crystal  symmetry  method  result
K₂TeS₂  Imm2  r2SCAN+rVV10  cell volume (10 atoms) 284.4 Å³
NiWO4  P2/c  DFT-r2SCAN  cell volume 127.4 Å³; number of atoms in the cell 12; volume per atom 10.62 Å³
Ta₂Nb₃V intermetallic  R3̄m  r2SCAN-L  cell volume (hexagonal axes, 18 atoms) 319.0 Å³
TiAuZn intermetallic  P4mm  DFT-PBEsol  cell volume 93.12 Å³; number of formula units Z 2; volume per atom 15.52 Å³
Li2Pd2H  P4/mmm  DFT-PBEsol  cell volume (Z = 1) 56.55 Å³; volume per atom 11.31 Å³
strontium nickel hydride (SrNiH₆)  R3̄m  DFT-PBEsol  cell volume (hexagonal axes, 24 atoms) 214.6 Å³
In₄Al₁₅BAs₂₀  P1  r2SCAN+rVV10  cell volume (40 atoms) 924.8 Å³
Ga₂Al₂Te₅Se  Cm  DFT (LDA)  cell volume 533.2 Å³; number of formula units Z 2
TaAu₂Cu intermetallic  P4mm  DFT-r2SCAN  cell volume 64.21 Å³; number of atoms in the cell 4
SnIn2S2Te2  R3m  optB88-vdW  cell volume (hexagonal axes, 21 atoms) 597.6 Å³
lithium thorium nitride (Li₂ThN₂)  P3̄m1  DFT-r2SCAN  cell volume (Z = 1) 65.00 Å³; volume per atom 13.00 Å³
AuBiTe2  P3m1  PET-OMAD-S (machine-learned potential)  cell volume (4 atoms) 143.1 Å³
Hf₂Nb₂Ga intermetallic  I4/mmm  DFT-PBEsol  cell volume (Z = 2) 183.6 Å³; volume per atom 18.36 Å³
sodium lithium cadmium iodide (NaLiCdI₄)  P2/m  MACE-MPA-0 (machine-learned potential)  cell volume (7 atoms) 247.3 Å³; volume per atom 35.33 Å³
nickel vanadium selenide (NiV₂Se₄)  P3̄m1  r2SCAN+rVV10  cell volume 132.8 Å³; number of atoms in the cell 7
Co₂PdSn₄ intermetallic  R3̄m  DFT-HSE06  cell volume (hexagonal axes, Z = 3) 389.9 Å³
nickel germanide (Ni₇Ge)  P6̄m2  DFT-PBEsol  cell volume 85.42 Å³; number of formula units Z 1; volume per atom 10.68 Å³
silver bismuth selenide (AgBiSe₂)  P3m1  PBE+D3(BJ)  cell volume (4 atoms) 123.2 Å³
ScTe3  Cmcm  r2SCAN+D4  cell volume 450.2 Å³; number of atoms in the cell 16; volume per atom 28.14 Å³
LiMg₂ intermetallic  P6₃/mmc  DFT (LDA)  cell volume 122.3 Å³; number of atoms in the cell 6; volume per atom 20.39 Å³
Li₄SSe  R3̄m  PBE+D4  cell volume (hexagonal axes) 296.0 Å³; number of formula units Z 3
Li₂GePo₃  Cmc2₁  DFT-HSE06  cell volume (Z = 4) 806.4 Å³
magnesium mercury selenide (MgHg₃Se₄)  P4̄3m  PET-OMAD-S (machine-learned potential)  cell volume 224.8 Å³; number of formula units Z 1
Zn₅S₂SeTe₂  Imm2  DFT-PBE  cell volume 487.3 Å³; number of atoms in the cell 20
cubic elpasolite Cs₂NaYF₆  -  DFT-PBEsol  cell volume (40 atoms) 730.5 Å³
titanium nitride (Ti₂N)  P3̄m1  DFT-HSE06  cell volume (3 atoms) 36.42 Å³
C2H9N9O  P-1  r2SCAN+rVV10  cell volume (Z = 2) 338.9 Å³; volume per atom 8.070 Å³
lithium cerium nickel arsenide (LiCeNi₄As₄)  Cmmm  DFT-r2SCAN  cell volume 322.4 Å³; number of atoms in the cell 20
rhombohedral Al₄C₃  R3̄m  DFT-PBE  cell volume (hexagonal axes) 244.9 Å³; number of formula units Z 3
Pb2HfNbO6  Fm-3m  SevenNet-0 (machine-learned potential)  cell volume 565.1 Å³; number of formula units Z 4
mercury zinc telluride (Hg₃Zn₂Te₅)  R3m  Stillinger-Weber (force field)  cell volume (hexagonal axes) 942.4 Å³; number of formula units Z 3; volume per atom 31.41 Å³
barium strontium zirconium oxide (BaSr₂Zr₃O₉)  Cmmm  MACE-MPA-0 (machine-learned potential)  cell volume 449.7 Å³; number of atoms in the cell 30